Calculated properties

Within AMSET without the carriers' screening of phonons (r2SCAN's bands fitted to HSE06's, with spin-orbit coupling), zinc-blende GaSb (F-43m) is found to have a Seebeck coefficient with 10¹⁹ holes per cm³ at 600 K by AMSET of 304 μV/K, a rate at which polar phonons scatter holes in the pure crystal at 600 K of 10.2 per ps, a share of polar phonons in the pure crystal's scattering of holes at 600 K of 67 % and a conductivity with 10¹⁹ holes per cm³ at 600 K by AMSET of 343 S/cm.